When monolayer WTe2 stacked on monolayer MoxW1−xTe2 (x = 0.75) is calculated with r2SCAN+rVV10, the interfacial binding energy (Eb) is 17.20 meV/Å^2 and the interfacial distance is 3.899 Å. We ran r2SCAN+rVV10 on ZnSbAs (space group R3m, No. 160) and found that its bulk modulus K is 64 GPa. We ran r2SCAN meta-GGA on the (10-10) surface of Ti6ON (space group P-31c) and found that its E_surf is 2.15 J/m². When CaZrIr2 (space group P4/mmm, No. 123) (-3% (001) biaxial strain) is calculated with HSE06 hybrid DFT (remark: doubtful), the mean magnitude of the group velocity on the Fermi surface is 8.206 10⁵ m/s. When Cu2CdGeS2Te2 (space group Ama2, No. 40) (+0.8% (100) biaxial strain) is calculated with r2SCAN meta-GGA, the lattice constant a is 7.979 Å, the length of lattice vector b is 8.382 Å, the c lattice constant is 11.61 Å, the ρ_calc is 5.402 g cm⁻³, the average nearest-neighbor distance is 2.430 Å and the shortest center-to-vertex distance in the Ge coordination polyhedron is 2.335 Å. When MnPt2Ga (space group Fm-3m, No. 225) is calculated with MACE-MPA-0 (machine-learned potential) (remark: doubtful: the cell is unstable against strain in DFT), the elastic constant C11 is 147.0 GPa, the elastic constant C12 is 206.6 GPa and the elastic constant C44 is 65.55 GPa. When Sc2Pt2SbAs (space group Pm, No. 6) is calculated with r2SCAN shifted to the HSE06 gap, the n (λ = 589 nm, E at 34° to a) is 4.80, the refractive index at 589 nm at 54° to the c axis is 4.83 and the refractive index nb at 589 nm is 4.87. We ran HSE06 hybrid DFT on Na2Pb2InBr7 (space group Imm2, No. 44) and found that its calculated smallest valence-to-conduction band separation at the same k-point is 2.67 eV, its calculated band gap including spin-orbit coupling is 1.70 eV and its calculated spin-orbit-corrected direct band-gap energy is 1.70 eV. When MgZrIn (space group P4/nmm, No. 129) is calculated with r2SCAN meta-GGA, the V/N is 22.6 Å³/atom. When Nb13Ru3 (space group Amm2, No. 38) is calculated with r2SCAN meta-GGA, the avg. Bader charge (Nb) is 0.28 e and the avg. Bader charge (Ru) is -1.22 e. When Mg5Pd6Zn (space group Immm) is calculated with r2SCAN meta-GGA, the plasma frequency is 6.85 eV, the root mean square (RMS) electron velocity on the Fermi surface is 8.44 ×10⁵ m/s, the ρ0 × λ is 9.27 ×10⁻¹⁶ Ω m², the minimum plasma frequency is 6.23 eV, the largest intraband plasma frequency is 7.31 eV and the ρλ product along the best axis is 8.52 ×10⁻¹⁶ Ω m². We ran r2SCAN meta-GGA on MgPd4Sb2 (space group P4/mmm, No. 123) and found that its Fermi-level density of states is 0.44 per eV per atom.